Calculated properties

Q: What does DFT-HSE06 give for ordered K₀.₄Li₀.₆I [C2/m, no. 12]?
A: The avg. distance from K to its 7 NNs is 3.636 angstrom.